Computed values

We ran DFT-r2SCAN on ZnGa7Al4 [P-1] (remark: metallic, and in good metals electrons carry most of the heat) and found that its bulk-to-shear modulus ratio is 6.68, its longitudinal elastic wave velocity (v_l) is 3.89 km/s, its shear sound velocity is 1.37 km/s, its average sound velocity is 1.56 km/s, its Debye characteristic temperature is 182 K and its lower limit of lattice thermal conductivity is 0.57 W/(m K).
When Ba3Mo2O8 [C2] is calculated with r²SCAN+U, the bulk-to-shear modulus ratio is 2.33, the longitudinal elastic wave velocity (v_l) is 4.05 km/s, the shear sound velocity is 2.11 km/s, the average sound velocity is 2.37 km/s, the Debye characteristic temperature is 274 K and the lower limit of lattice thermal conductivity is 0.70 W/(m K).
We ran DFT-r2SCAN on Ho2Fe2Si2C [C2/m, monoclinic] (remark: metallic, and in good metals electrons carry most of the heat) and found that its bulk-to-shear modulus ratio is 1.39, its longitudinal elastic wave velocity (v_l) is 5.28 km/s, its shear sound velocity is 3.20 km/s, its average sound velocity is 3.54 km/s, its Debye characteristic temperature is 423 K and its lower limit of lattice thermal conductivity is 1.1 W/(m K).
We ran r²SCAN+rVV10 on LaYBiAs [R3m, rhombohedral] (remark: metallic, and in good metals electrons carry most of the heat) and found that its bulk-to-shear modulus ratio is 1.68, its longitudinal elastic wave velocity (v_l) is 4.09 km/s, its shear sound velocity is 2.36 km/s, its average sound velocity is 2.62 km/s, its Debye characteristic temperature is 251 K and its lower limit of lattice thermal conductivity is 0.51 W/(m K).
We ran r²SCAN+U on Mg2NiTa2O8 [C2/c] and found that its bulk-to-shear modulus ratio is 2.15, its longitudinal elastic wave velocity (v_l) is 6.11 km/s, its shear sound velocity is 3.27 km/s, its average sound velocity is 3.65 km/s, its Debye characteristic temperature is 489 K and its lower limit of lattice thermal conductivity is 1.4 W/(m K).
We ran DFT-r2SCAN on Ba4RhGa3 [Pmm2] (remark: metallic, and in good metals electrons carry most of the heat) and found that its bulk-to-shear modulus ratio is 2.36, its longitudinal elastic wave velocity (v_l) is 2.66 km/s, its shear sound velocity is 1.38 km/s, its average sound velocity is 1.55 km/s, its Debye characteristic temperature is 143 K and its lower limit of lattice thermal conductivity is 0.29 W/(m K).
When Ba2Zn4Al3Sn [P-4m2, tetragonal] is calculated with DFT-r2SCAN (remark: metallic, and in good metals electrons carry most of the heat), the bulk-to-shear modulus ratio is 1.67, the longitudinal elastic wave velocity (v_l) is 4.20 km/s, the shear sound velocity is 2.42 km/s, the average sound velocity is 2.69 km/s, the Debye characteristic temperature is 281 K and the lower limit of lattice thermal conductivity is 0.62 W/(m K).
When YInSn2 [P4/mmm, tetragonal] is calculated with DFT-r2SCAN (remark: metallic, and in good metals electrons carry most of the heat), the bulk-to-shear modulus ratio is 2.81, the longitudinal elastic wave velocity (v_l) is 3.59 km/s, the shear sound velocity is 1.76 km/s, the average sound velocity is 1.98 km/s, the Debye characteristic temperature is 200 K and the lower limit of lattice thermal conductivity is 0.46 W/(m K).
We ran r²SCAN+rVV10 on C14H11N3S2 [P-1, triclinic] and found that its bulk-to-shear modulus ratio is 2.34, its longitudinal elastic wave velocity (v_l) is 3.87 km/s, its shear sound velocity is 2.02 km/s, its average sound velocity is 2.26 km/s, its Debye characteristic temperature is 312 K and its lower limit of lattice thermal conductivity is 0.95 W/(m K).
We ran DFT-r2SCAN on ScHfAl4 [F-43m] (remark: metallic, and in good metals electrons carry most of the heat) and found that its bulk-to-shear modulus ratio is 1.16, its longitudinal elastic wave velocity (v_l) is 6.77 km/s, its shear sound velocity is 4.29 km/s, its average sound velocity is 4.72 km/s, its Debye characteristic temperature is 542 K and its lower limit of lattice thermal conductivity is 1.3 W/(m K).
We ran DFT-r2SCAN on Tb4Co2C3 [P2/m, monoclinic] (remark: metallic, and in good metals electrons carry most of the heat) and found that its bulk-to-shear modulus ratio is 2.05, its longitudinal elastic wave velocity (v_l) is 4.41 km/s, its shear sound velocity is 2.40 km/s, its average sound velocity is 2.67 km/s, its Debye characteristic temperature is 305 K and its lower limit of lattice thermal conductivity is 0.75 W/(m K).
When Er5(BO3)2F9 [C2/c, monoclinic] is calculated with DFT-r2SCAN, the bulk-to-shear modulus ratio is 2.17, the longitudinal elastic wave velocity (v_l) is 5.37 km/s, the shear sound velocity is 2.87 km/s, the average sound velocity is 3.20 km/s, the Debye characteristic temperature is 428 K and the lower limit of lattice thermal conductivity is 1.2 W/(m K).
We ran r²SCAN+rVV10 on pyrite-type CdSe2 [Pa-3, cubic] and found that its bulk-to-shear modulus ratio is 2.69, its longitudinal elastic wave velocity (v_l) is 3.84 km/s, its shear sound velocity is 1.92 km/s, its average sound velocity is 2.15 km/s, its Debye characteristic temperature is 221 K and its lower limit of lattice thermal conductivity is 0.51 W/(m K).
We ran DFT-r2SCAN on Ba2Rh2In [C2/c, monoclinic] (remark: metallic, and in good metals electrons carry most of the heat) and found that its bulk-to-shear modulus ratio is 2.77, its longitudinal elastic wave velocity (v_l) is 3.30 km/s, its shear sound velocity is 1.63 km/s, its average sound velocity is 1.83 km/s, its Debye characteristic temperature is 181 K and its lower limit of lattice thermal conductivity is 0.41 W/(m K).
We ran r²SCAN+U on FeOF [P21/c] and found that its bulk-to-shear modulus ratio is 2.59, its longitudinal elastic wave velocity (v_l) is 6.48 km/s, its shear sound velocity is 3.27 km/s, its average sound velocity is 3.67 km/s, its Debye characteristic temperature is 492 K and its lower limit of lattice thermal conductivity is 1.5 W/(m K).
When La2Ge [P-62m, hexagonal] is calculated with DFT-r2SCAN (remark: metallic, and in good metals electrons carry most of the heat), the bulk-to-shear modulus ratio is 2.20, the longitudinal elastic wave velocity (v_l) is 3.50 km/s, the shear sound velocity is 1.86 km/s, the average sound velocity is 2.08 km/s, the Debye characteristic temperature is 197 K and the lower limit of lattice thermal conductivity is 0.41 W/(m K).